crystal & symmetry & functional & result \\
\hline
Pb$_{2}$ThZrO$_{6}$ & P4bm & HSE06 hybrid DFT & unit cell volume (20 atoms) 339.0 Å³ \\
B$_{4}$PAsSb$_{2}$ & Amm2 & MACE-MPA-0 (machine-learned potential) & volume of the conventional unit cell (16 atoms) 247.7 Å³ \\
Hg2Zn3S4Se & I-4m2 & Stillinger-Weber (force field) & cell volume 450.5 Å³; number of formula units Z 2; volume per atom 22.53 Å³ \\
Cs$_{2}$MnNiI$_{6}$ & P$\bar{3}$m1 & DFT (PBE) & unit cell volume 408.5 Å³; number of atoms in the cell 10 \\
Cu$_{6}$InSn & P$\bar{6}$m2 & PET-OMAD-S (machine-learned potential) & volume of the conventional unit cell (Z = 1) 109.5 Å³ \\
Mg$_{3}$TiIr$_{4}$ & P4/mmm & LAK & cell volume V (8 atoms) 119.2 Å³ \\
AlIn$_{5}$P$_{6}$ & P31m & DFT (PBE) & volume of the conventional unit cell (Z = 1) 304.5 Å³; volume per atom 25.37 Å³ \\
Sb$_{3}$Te$_{2}$ & R$\bar{3}$m & DFT (PBEsol) & unit cell volume (hexagonal axes) 454.9 Å³; number of formula units Z 3 \\
TaRuRhCu & Pmmm & TM & cell volume V (4 atoms) 55.87 Å³ \\
ThCoGe2Si & I4mm & r2SCAN meta-GGA & unit cell volume 175.4 Å³; number of formula units Z 2 \\
Ra$_{2}$Ac$_{2}$O$_{5}$ & Cmce & HSE06 hybrid DFT & unit cell volume 690.8 Å³; number of atoms in the cell 36; volume per atom 19.19 Å³ \\
zircon-type samarium chromate(V) & - & DFT (PBE) & unit-cell volume (Z = 4) 340.8 Å³; volume per atom 14.20 Å³ \\